Computed values

Hf2Ni4GaAl in P-3m1, trigonal / r2SCAN meta-GGA / bulk elastic modulus 171 GPa
BaSrMgAs2 in Cmc21, orthorhombic / r2SCAN+rVV10 / bulk elastic modulus 39 GPa
BaSrZn in P4/nmm, tetragonal / r2SCAN+rVV10 / bulk elastic modulus 18 GPa
NbCu2 in Immm, orthorhombic / PET-MAD-S 1.6 (machine-learned potential) (remark: doubtful: it relaxed to a cell whose proportions differ from the given one's by over 8%) / bulk elastic modulus 152 GPa